DFT results

MoO6Rh2 [P42/mnm] by r²SCAN → mean Bader basin volume (Rh) 11.4 Å³, mean Bader basin volume (Mo) 8.8 Å³, mean Bader basin volume (O) 10.8 Å³
cubic Si(110) covered by cubic ZnTe(110), fit 2 by r2SCAN+rVV10 → work of separation 1.32 J/m², shortest distance across 2.32 Å, interface dipole -0.649 eV
ordered InAl0.5Ga0.5Se3 [P1] by SevenNet-0 (machine-learned potential) → volume 28.4 Å³ per atom
Co2Mn0.25Zr0.75Sn [Fm-3m], statistically disordered mixed crystal by r²SCAN → mean nearest neighbour distances (Co–Mn) 2.64 Å, mean nearest neighbour distances (Co–Zr) 2.70 Å